Computed values

According to mBEEF, the (110) surface of MgMnAu2 (space group P4/mmm, tetragonal) (11.3 Å film) (remark: doubtful: it includes the strain energy of another functional's geometry) has an E_surf of 0.98 J m⁻².
According to r2SCAN, the (311) surface of CaLu2O4 (space group Fd-3m) has an E_surf of 1.45 J m⁻².
At the r2SCAN level, the (10-11) surface of Dy15SbO24 (space group R3) shows an E_surf of 1.23 J m⁻².
At the PET-OMat-S (machine-learned potential) level, the (0001) surface of Ni3AuSb8 (space group R-3, rhombohedral) (7.3 Å film) shows an E_surf of 0.89 J m⁻².
According to r2SCAN+rVV10, the (110) surface of LiHgI3 (space group Cmc21) has an E_surf of 0.19 J m⁻².
At the r2SCAN level, the (010) surface of GaAlN2 (space group Pmc2_1, orthorhombic) shows an E_surf of 1.93 J m⁻².
According to r2SCAN, the (010) surface of SrPt7(SO4)8 (space group P-1, triclinic) (remark: may be polar) has an E_surf of 0.65 J m⁻².
According to WC, the (010) surface of TiTaAl4 (space group Cmcm) (18.2 Å film) (remark: doubtful: it includes the strain energy of another functional's geometry) has an E_surf of 1.98 J m⁻².
At the r2SCAN level, the (100) surface of ZnGaON (space group Pca2_1, orthorhombic) (ZnGaON-terminated, with ZnGaON beneath) shows an E_surf of 1.50 J m⁻².
According to r2SCAN, the (0001) surface of Ti4SnS8 (space group R-3m, rhombohedral) (terminated by half a layer of Sn, with 4 S beneath) has an E_surf of 0.15 J m⁻².
According to SevenNet-l3i5 (machine-learned potential), the (11-20) surface of NiAgF2 (space group R-3m, rhombohedral) (8.7 Å film) has an E_surf of 0.62 J m⁻².
According to r2SCAN, the (20-21) surface of γ-molybdenum monocarbide (space group P-6m2, hexagonal) has an E_surf of 3.42 J m⁻².